Calculated properties

intermetallic PtAg2CuAl4 (P3m1) by DFT-r2SCAN => unit cell volume (Z = 1) 126.8 Å³, volume per atom 15.85 Å³
C24H12I4N2 (P-1) by r2SCAN+rVV10 => unit cell volume (Z = 1) 551.5 Å³
intermetallic MnNi6 (C2/m) by SevenNet-l3i5 (machine-learned potential) => unit cell volume (Z = 2) 151.6 Å³, volume per atom 10.83 Å³
intermetallic AgCu2Sn2 (P-6m2) by PET-MAD-S 1.6 (machine-learned potential) => unit cell volume (5 atoms) 96.77 Å³, volume per atom 19.35 Å³
body-centered cubic Ag3PO4 by DFT-r2SCAN => unit cell volume (Z = 2) 217.8 Å³
Co11Si5 (cobalt silicide) (Pm-3m) by MACE-MPA-0 (machine-learned potential) => unit cell volume (16 atoms) 170.8 Å³
CaCd2P2 (calcium cadmium phosphide) (P-3m1) by DFT (LDA) => unit cell volume (Z = 1) 104.6 Å³
BaSnO3 (barium tin oxide) (P21/m) by DFT-PBEsol => unit cell volume (Z = 2) 208.3 Å³, volume per atom 20.83 Å³
LuBi (Pm-3m) by MACE-MPA-0 (machine-learned potential) => unit cell volume 55.87 Å³, number of formula units Z 1
intermetallic Ba2Pd4AuBi3 (P-4m2) by DFT-HSE06 => unit cell volume 254.1 Å³, number of atoms in the cell 10
LaYCu2O4 (P-3m1) by DFT-r2SCAN => unit cell volume 133.9 Å³, number of atoms in the cell 8
MgSn2O3 (C2/m) by r2SCAN+D3(BJ) => unit cell volume (24 atoms) 399.7 Å³
CrB-type VB (Cmcm) by WC => unit cell volume (Z = 4) 71.74 Å³, volume per atom 8.967 Å³
Sc3AlO6 (Cm) by DFT-PBEsol => unit cell volume (20 atoms) 223.9 Å³
Na2PdC2 (sodium palladium carbide) (P-3m1) by PET-OMat-S (machine-learned potential) => unit cell volume 92.66 Å³, number of atoms in the cell 5
Fe2Sb (iron antimonide) (P4/nmm) by PET-OMat-S (machine-learned potential) => unit cell volume (6 atoms) 94.46 Å³
Fe2Ni2H (iron nickel hydride) (P4/mmm) by DFT-PBE => unit cell volume 47.55 Å³, number of formula units Z 1
Cd3Hg2S4Se (R3m) by Stillinger-Weber (force field) => unit cell volume (hexagonal axes) 765.2 Å³, number of formula units Z 3, volume per atom 25.51 Å³
NaH3Se2 (P21) by rev-vdW-DF2 => unit cell volume (12 atoms) 227.3 Å³
intermetallic Rh5Zn (P4/mmm) by DFT-r2SCAN => unit cell volume (6 atoms) 81.83 Å³
Mg3ZnS4 (Pm-3m) by DFT-PBE => unit cell volume 140.2 Å³, number of formula units Z 1, volume per atom 17.53 Å³
NaRhGe3 (I4mm) by PET-OMat-S (machine-learned potential) => unit cell volume (Z = 2) 198.6 Å³
Ge4Ir2S5 (Cmc21) by DFT-r2SCAN => unit cell volume (44 atoms) 803.0 Å³
Cs2NaFeCl6 double perovskite (Fm-3m) by DFT-PBE => unit cell volume (40 atoms) 1167 Å³